DFT results

Formula, Symmetry, System, Theory, n at 589 nm (for ħω < direct Eg), Birefringence Δn at 589 nm for a photon energy below the direct gap
Cs2RbHf3Ge3SbO16, Cm, "gap: HSE06, wavelength: 589, thickness: 500", "r2SCAN with independent particles and HSE06's gap, at 589 nm", 1.64, 0.009